First-principles data

Formula	Space group	Theory	Remark	Highest-frequency Γ mode without LO–TO splitting [1/cm]
SrHfNiAs2	I-4m2	r2SCAN	without LO-TO splitting	242
InGaAl2Sb4	P3m1	r2SCAN	without LO-TO splitting	324